SbSeCl9 (space group C2/m, monoclinic) by r²SCAN+D4 -> net magnetic moment 0.00 μB/formula unit
CeSeCl (space group P4/nmm) by PBEsol (remark: another spin order may be lower) -> total magnetic moment 0.96 μB per formula unit
Pr2ZnSi (space group P4/mmm, tetragonal) by HSE06 (remark: another spin order may be lower) -> total spin moment 4.48 μB/formula unit
CdZnCl4 (space group P2/c) by r²SCAN+rVV10 -> net magnetic moment 0.00 μB per formula unit
Ni3Ga (space group P6_3/mmc, hexagonal) by r²SCAN (remark: the magnetic order is undecided) -> total spin moment 0.00 μB per formula unit
GdKSe2 (space group R-3m, rhombohedral) by WC (remark: other calculations of this phase find no net moment) -> magnetic moment per formula unit 7.0 μB
Np2Rh2Sn (space group P4/mbm, tetragonal) by r²SCAN (remark: other calculations of this phase find no net moment) -> net moment 7.19 μB/formula unit
Mg7Mn5V4O16 (space group P-4m2, tetragonal) by r²SCAN+U -> total spin moment 13.00 μB per formula unit
Pd2ThO6 (space group P-31m, trigonal) by r²SCAN+rVV10 -> net magnetic moment 0.00 μB/formula unit
Ta2Sb3Se2S2 (space group P-1, triclinic) by r²SCAN+D4 -> net magnetic moment 0.00 μB/formula unit
SrGdCu10 (space group P6/mmm) by r²SCAN (remark: another spin order may be lower) -> net magnetic moment 7.34 μB/formula unit
HfTe3 (hafnium tritelluride) (space group P2_1/m, monoclinic) by vdW-DF-cx -> magnetic moment 0.00 μB per formula unit
CoFeSiO4 (space group Imma) by r²SCAN+U -> magnetic moment 0.00 μB per formula unit
Pb2ZnOsO6 (space group I4/m) by r²SCAN (remark: another spin order may be lower) -> total spin moment per formula unit 2.0 μB
TaNb6Al (space group Pm-3, cubic) by r²SCAN -> total magnetic moment 0.00 μB per formula unit
CeZnIn (space group P6_3/mmc, hexagonal) by LDA (VWN) (remark: other calculations of this phase find no net moment) -> magnetic moment per formula unit 0.64 μB
CaTaN2 (space group R-3m, rhombohedral) by PBE -> total spin moment per formula unit 0.00 μB
Hf3TaIr2Ge2 (space group Amm2, orthorhombic) by PBE -> magnetic moment 0.00 μB/formula unit
Sc2FePdC (space group P4/mmm) by r²SCAN -> magnetic moment per formula unit 0.00 μB
NaGaTe2 (space group I-42d, tetragonal) by HSE06 -> total magnetic moment per formula unit 0.00 μB
Sc3MgH6 (space group R-3m) by r²SCAN -> M_tot per f.u. 0.00 μB
YAuO2 (space group P6_3/mmc, hexagonal) by r²SCAN -> net moment 0.00 μB/formula unit
BaFe(CO3)2 (space group C2/m, monoclinic) by r²SCAN+U -> magnetic moment per formula unit 0.00 μB
K2BaPuF8 (space group I-4m2, tetragonal) by r²SCAN+U -> total magnetic moment per formula unit 4.00 μB